{"compound": "A-La₂O₃", "system": "interstitial oxygen (Oᵢ), at the defect's most favorable μ limit", "method": "r2SCAN with HSE06 band edges", "energy of formation for net charge 0 with the electron chemical potential at the VBM [eV]": 1.53, "energy of formation for net charge -1 with the electron chemical potential at the VBM [eV]": 4.05, "energy of formation for net charge -2 with the electron chemical potential at the VBM [eV]": 5.72}
{"compound": "wurtzite InAs", "space_group": "P6₃mc", "system": "magnesium atom occupying an indium lattice site (MgIn), at the defect's most favorable μ limit", "method": "r2SCAN+rVV10 with HSE06 band edges", "energy of formation for net charge 0 with the electron chemical potential at the VBM [eV]": 0.72, "energy of formation for net charge -1 with the electron chemical potential at the VBM [eV]": 0.76}
{"compound": "chalcopyrite AlCuSe₂", "system": "selenium vacancy (VSe), at the defect's most favorable μ limit", "method": "r2SCAN with HSE06 band edges", "energy of formation for net charge +2 with the electron chemical potential at the VBM [eV]": 1.50, "energy of formation for net charge +1 with the electron chemical potential at the VBM [eV]": 2.81, "energy of formation for net charge 0 with the electron chemical potential at the VBM [eV]": 2.43, "energy of formation for net charge -1 with the electron chemical potential at the VBM [eV]": 4.03, "energy of formation for net charge -2 with the electron chemical potential at the VBM [eV]": 6.15, "energy of formation for net charge -3 with the electron chemical potential at the VBM [eV]": 9.41}
{"compound": "lutetium titanium oxide Lu₂Ti₄O₁₁", "space_group": "C2/c", "system": "interstitial lutetium (Luᵢ), at the defect's most favorable μ limit", "method": "r2SCAN with HSE06 band edges", "remark": "further charges may be stable", "energy of formation for net charge +3 with the electron chemical potential at the VBM [eV]": -8.60, "energy of formation for net charge +2 with the electron chemical potential at the VBM [eV]": -4.92}